We ran MS1 on Mn2FePtNi2 in No. 99 and found that its average DOS within approximately ±0.2 eV of the Fermi level is 0.469 states/eV per atom, its spin polarisation in the vicinity of the Fermi level is -32.63 % and its max. atomic spin moment ms is 3.770 μ_B.
We ran DFT-HSE06 on Y3GeC in No. 221 and found that its average DOS within approximately ±0.2 eV of the Fermi level is 0.352 states/eV per atom.
When VHfCN in No. 119 is calculated with DFT-PBEsol, the B0 is 274 GPa.
When PbHg2ZnTe2S2 in No. 25 is calculated with rVV10 (remark: doubtful: the cell and its end members may not have kept one structure), the energy relative to the composition-weighted average of PbHg2ZnTe4 and PbHg2ZnS4 in their Pmm2 forms is 57.11 meV per atom.
We ran r²SCAN+rVV10 on Y3AuO (0 4 1) in No. 63 and found that its γ_surf is 1.3 J m⁻².
When a-Si20.8Ca13.5La4.2O61.5 is calculated with r²SCAN+rVV10 (remark: a learned potential made the glass; this method failed its lab check; its conductivities tend to be low), the κAF at room temperature is 0.777 W/mK and the thermal diffusivity at room temperature is 0.379 mm²/s.
We ran r²SCAN+rVV10 on C10H5BrO3 in No. 2 and found that its shear modulus is 5.4 GPa, its Young's modulus (Y) is 14.4 GPa, its ν is 0.34, its ρ_calc is 2.06 g/cm³, its bulk modulus B is 13.9 GPa and its AU is 10.
When ordered AuGaS1.5Se0.5 in No. 160 is calculated with r²SCAN+D3(BJ), the ρ_calc is 6.198 g/cm³, the avg. NN distance rNN is 2.366 Å, the lattice parameter a is 3.856 Å, the unit-cell edge length c is 44.23 Å and the average distance from the Au site to its 4 nearest neighbors is 2.454 Å.
When electrons in Sr2Ti6O11N2 in Cm is calculated with r²SCAN with spin–orbit coupling, the peak thermoelectric power factor per relaxation time at room temperature is 7.6 ×10¹⁰ W/(m K² s), the peak thermoelectric power factor per relaxation time at 600 K is 10 ×10¹⁰ W/(m K² s) and the peak thermoelectric power factor per relaxation time at 900 K is 13 ×10¹⁰ W/(m K² s).
When Fe8Rh3Pd in No. 123 is calculated with DFT-r2SCAN, the B0 is 193 GPa.
We ran DFT-r2SCAN on Li5SiSb4 (1 2 0) in No. 83 and found that its work function φ is 3.9 eV.
When ordered LiVSe1.5S0.5 in No. 156 is calculated with DFT-r2SCAN, the per-atom electron population of the occupied V(3d) states is 3.8, the centre of gravity of the occupied V 3d states with respect to the top of the valence band is -2.02 eV, the per-atom electron population of the occupied Se(4p) states is 4.8, the centre of gravity of the occupied Se 4p states with respect to the top of the valence band is -3.48 eV, the per-atom electron population of the occupied S(3p) states is 4.8 and the centre of gravity of the occupied S 3p states with respect to the top of the valence band is -3.85 eV.
We ran r²SCAN+rVV10 shifted to the HSE06 gap on C9H10HoNO9 in P-1 and found that its static index of refraction (electronic only) is 1.71, its high-frequency dielectric constant is 2.91, its 589 nm refractive index is 1.75, its long-wavelength birefringence is 0.248, its birefringence at a wavelength of 589 nm is 0.293 and its Abbe coefficient is 21.
When Nb3SI4Br3 in P3m1 is calculated with r²SCAN+rVV10, the me* in the ab plane is 5.4 m0 and the electron effective mass me* along the c direction is 1.3 m0.
We ran r²SCAN+rVV10 with HSE06 band edges on S vacancy in WMoS4 in Cmm2 (site 4e at 0 0.12 0.33) and found that its zero-phonon energy for hole capture at a centre of charge -1 is 0.90 eV, its dFC (hole capture, initial charge state -1) is 0.08 eV, its PL peak position for radiative hole capture by the -1 charge state is 0.83 eV and its free-to-bound emission linewidth at room temperature (hole capture in charge state -1) is 0.15 eV.
When Sc2Ir3Ga9 in Cmcm is calculated with DFT-r2SCAN, the B0 is 146 GPa.
When Pd5In3 (1 0 0) in No. 55 (outermost layer Pd, subsurface In) is calculated with DFT-r2SCAN, the γ_surf is 1.2 J m⁻².
We ran DFT-r2SCAN on a random substitutional alloy of BeTe0.492Se0.508 in No. 216 and found that its average Be–Te bond length is 2.42 Å and its average Be–Se bond length is 2.27 Å.
When B in an interstitial position in a-Nb2O5 (mean over sites) is calculated with DFT-r2SCAN (remark: the same calculation in HSE06 failed its lab check; a learned potential made the glass), the trap level Et − Ev (+3/+2) is 2.94 eV, the trap level Et − Ev (+2/+1) is 2.97 eV and the trap level Et − Ev (+3/+1) is 2.96 eV.
When MgHgO2 in R-3m (at 16 GPa) is calculated with DFT-PBEsol (remark: without LO-TO splitting), the highest Γ-point phonon frequency is 745 cm⁻¹.
When Ga3Al2N3Sb2 in No. 8 is calculated with SevenNet-l3i5 (machine-learned potential) (remark: without LO-TO splitting), the highest Γ-point phonon frequency is 651 cm⁻¹.
When ordered BeSnAs0.5P1.5 in No. 5 is calculated with Boltzmann equation in r²SCAN+rVV10, the off-diagonal share of the lattice thermal conductivity at room temperature from r2SCAN Boltzmann transport is 0.00 %, the ratio of largest to smallest principal lattice thermal conductivity at room temperature from the phonon Boltzmann equation at the r²SCAN level is 1.12, the smallest principal value of the lattice thermal conductivity tensor at room temperature from the Boltzmann transport equation with r²SCAN is 27.15 W/mK, the average relative linewidth ⟨Γ/ω⟩ at room temperature from the r2SCAN phonon Boltzmann equation is 0.40 % and the mean phonon thermal conductivity κph at room temperature calculated using r2SCAN with van der Waals corrections is 28.41 W/mK.
When Hf3CSb in No. 63 is calculated with DFT-r2SCAN, the ρ_calc is 12.36 g/cm³, the energy relative to competing phases is -30 meV per atom, the energy of cohesion is 6.64 eV atom⁻¹ and the density of states at the Fermi level is 0.40 per eV per atom.
When NaNdPt4 in No. 216 is calculated with r²SCAN+rVV10 (remark: 4f moments left out), the magnetic moment per atom is 0.0 Bohr magnetons per atom.